| compound | symmetry | method | result |
|---|---|---|---|
| orthorhombic Pt$_3$CdO$_6$ | #65 | DFT-r2SCAN | optical dielectric constant 11.3; ionic dielectric constant 3.64; index of refraction 3.36; refractive index anisotropy (Δn) 0.735; sub-bandgap reflectance 0.293; electronic part of the polarisability (α$_{el}$) 21.7 Å³ per formula unit |
| tetragonal Mn$_2$Rb$_3$Br$_7$ | #139 | r2SCAN+U+rVV10 and HSE06 | optical dielectric constant 3.14; ionic dielectric constant 5.66; index of refraction 1.77; refractive index anisotropy (Δn) 0.030; sub-bandgap reflectance 0.077; electronic part of the polarisability (α$_{el}$) 38.5 Å³ per formula unit |
| tetragonal Bi$_2$Pd$_4$Hf$_3$Sb$_2$ | #121 | DFT-r2SCAN | optical dielectric constant 18.7; ionic dielectric constant 3.02; index of refraction 4.33; refractive index anisotropy (Δn) 0.010; sub-bandgap reflectance 0.390; electronic part of the polarisability (α$_{el}$) 52.4 Å³ per formula unit |
| monoclinic Zn$_2$Cd$_2$Te$_3$Se | #5 | DFT-HSE06 | optical dielectric constant 7.00; index of refraction 2.65; refractive index anisotropy (Δn) 0.026; sub-bandgap reflectance 0.204; electronic part of the polarisability (α$_{el}$) 37.7 Å³ per formula unit |